Calculated properties

Within r2SCAN with spin–orbit coupling, electrons in BaCuBi intermetallic in P6₃/mmc, hexagonal (remark: The undoped crystal's own electrons and holes change the coefficient by 10 μV/K or more up to 10²⁰ per cm³ at 300 K, up to 10²¹ at 600 K and up to 10²¹ at 900 K, and the second set's often at heavier doping and lower temperature too. Those values hang on the overlap, and on giving electrons and holes the same relaxation time. r2SCAN can close a real gap) is found to have a Seebeck coefficient at 900 K (doping 1e+18 per cm³) of -18 μV/K, a Seebeck coefficient at 900 K (doping 1e+19 per cm³) of -21 μV/K, a Seebeck coefficient at 900 K (doping 1e+20 per cm³) of -48 μV/K and a Seebeck coefficient at 900 K (doping 1e+21 per cm³) of -113 μV/K.

Within r2SCAN with spin–orbit coupling, electrons in SrAu2F8 in I422 is found to have a Seebeck coefficient at 900 K (doping 1e+18 per cm³) of -819 μV/K, a Seebeck coefficient at 900 K (doping 1e+19 per cm³) of -620 μV/K, a Seebeck coefficient at 900 K (doping 1e+20 per cm³) of -422 μV/K and a Seebeck coefficient at 900 K (doping 1e+21 per cm³) of -223 μV/K.

Holes in rock-salt BaSe in Fm-3m was studied in r2SCAN with spin–orbit coupling, where its Seebeck coefficient at 900 K (doping 1e+18 per cm³) equals 751 μV/K, its Seebeck coefficient at 900 K (doping 1e+19 per cm³) equals 553 μV/K, its Seebeck coefficient at 900 K (doping 1e+20 per cm³) equals 359 μV/K and its Seebeck coefficient at 900 K (doping 1e+21 per cm³) equals 188 μV/K.

Electrons in GeAs₄Se₈ in F4̄3m, cubic was studied in r2SCAN with spin–orbit coupling (remark: The undoped crystal's own electrons and holes change the coefficient by 10 μV/K or more up to 10¹⁸ per cm³ at 600 K and up to 10¹⁹ at 900 K, and the second set's often at heavier doping and lower temperature too. Those values hang on the gap, and on giving electrons and holes the same relaxation time. r2SCAN usually makes a gap too narrow. HSE06 gives these bands a gap of 0.85 eV), where its Seebeck coefficient at 900 K (doping 1e+18 per cm³) equals -194 μV/K, its Seebeck coefficient at 900 K (doping 1e+19 per cm³) equals -299 μV/K, its Seebeck coefficient at 900 K (doping 1e+20 per cm³) equals -193 μV/K and its Seebeck coefficient at 900 K (doping 1e+21 per cm³) equals -56 μV/K.

Holes in magnesium zinc telluride Mg₃ZnTe₄ in P4̄3m, cubic was studied in r2SCAN with spin–orbit coupling, where its Seebeck coefficient at 900 K (doping 1e+18 per cm³) equals 685 μV/K, its Seebeck coefficient at 900 K (doping 1e+19 per cm³) equals 487 μV/K, its Seebeck coefficient at 900 K (doping 1e+20 per cm³) equals 293 μV/K and its Seebeck coefficient at 900 K (doping 1e+21 per cm³) equals 127 μV/K.

Within HSE06 with spin–orbit coupling, electrons in indium aluminum nitride In₃AlN₄ in Cm, monoclinic is found to have a Seebeck coefficient at 900 K (doping 1e+18 per cm³) of -395 μV/K, a Seebeck coefficient at 900 K (doping 1e+19 per cm³) of -207 μV/K and a Seebeck coefficient at 900 K (doping 1e+20 per cm³) of -73 μV/K.

Holes in Ca₂TiSnSi₂O₁₀ in P1̄, triclinic was studied in HSE06 with spin–orbit coupling, where its Seebeck coefficient at 900 K (doping 1e+18 per cm³) equals 827 μV/K, its Seebeck coefficient at 900 K (doping 1e+19 per cm³) equals 629 μV/K, its Seebeck coefficient at 900 K (doping 1e+20 per cm³) equals 430 μV/K and its Seebeck coefficient at 900 K (doping 1e+21 per cm³) equals 232 μV/K.

Electrons in barium tantalum fluoride BaTaF₇ in P2₁/m, monoclinic was studied in HSE06 with spin–orbit coupling (remark: The electrons are so heavy that they may hop rather than move in bands, which the calculation assumes), where its Seebeck coefficient at 900 K (doping 1e+18 per cm³) equals -841 μV/K, its Seebeck coefficient at 900 K (doping 1e+19 per cm³) equals -643 μV/K, its Seebeck coefficient at 900 K (doping 1e+20 per cm³) equals -444 μV/K and its Seebeck coefficient at 900 K (doping 1e+21 per cm³) equals -244 μV/K.